{"compound": "Cs₂Sn₂Cl₃Br₃", "space_group": "Cm", "method": "r²SCAN", "unit-cell volume [Å³]": 749.9, "number of formula units Z": 2}
{"compound": "TiS₃", "space_group": "Cmcm", "method": "GFN1-xTB (tight binding)", "remark": "doubtful: it relaxed to a cell whose proportions differ from the given one's by over 8%", "conventional cell volume (Z = 4) [Å³]": 259.3}
{"compound": "Mg₂SnSiN₄", "space_group": "I4̄", "method": "SevenNet-l3i5 (machine-learned potential)", "unit cell volume [Å³]": 200.4, "number of atoms in the cell": 16}
{"compound": "W2SeTe3", "space_group": "P3m1", "method": "LDA", "unit-cell volume (6 atoms) [Å³]": 136.4}
{"compound": "CrMoPt₈", "space_group": "P4/m", "method": "PET-OMat-S (machine-learned potential)", "conventional cell volume [Å³]": 152.1, "number of atoms in the cell": 10, "volume per atom [Å³]": 15.21}
{"compound": "Sr₄Au₃Sb", "space_group": "I4/mmm", "method": "HSE06", "conventional cell volume (Z = 2) [Å³]": 475.0}
{"compound": "Li₁₁MgFe₁₂Se₁₂S₁₂", "space_group": "P1", "method": "r2SCAN+rVV10", "unit cell volume (Z = 1) [Å³]": 1020}
{"compound": "AuGaSi", "space_group": "F4̄3m", "method": "PBE", "cell volume V [Å³]": 229.1, "number of formula units Z": 4}